crystal & space group & functional & result \\
\hline
LiScTiCoCu$_2$Al$_3$ & Pm & BEEF-vdW & unit cell volume 133.7 Å³; number of formula units Z 1 \\
ZrAu$_2$Zn$_6$ & C2/m & r2SCAN meta-GGA & unit cell volume 283.9 Å³; number of atoms in the cell 18 \\
PbGeTi$_2$O$_6$ & I4mm & r2SCAN meta-GGA & unit-cell volume 261.8 Å³; number of atoms in the cell 20; volume per atom 13.09 Å³ \\
cinnabar-type HgTe & - & DFT (PBE) & volume of the unit cell 202.2 Å³; number of atoms in the cell 6; volume per atom 33.70 Å³ \\